Computed values

| Formula | Symmetry | Functional | Result |
|---|---|---|---|
| zirconium manganese phosphide ZrMn4P2 | P4_2/mnm, No. 136 | r²SCAN | unit cell volume (14 atoms) 184.7 Å³ |
| Mn2 N3 P1 | Cc, No. 9 | r²SCAN+rVV10 | unit cell volume 257.3 Å³; number of formula units Z 4 |
| TaNb4Ru5 | P2/m | r²SCAN | unit cell volume 158.0 Å³; number of formula units Z 1 |
| rubidium cadmium tin telluride Rb2CdSnTe4 | I-42m, No. 121 | PBEsol | conventional cell volume (16 atoms) 560.5 Å³ |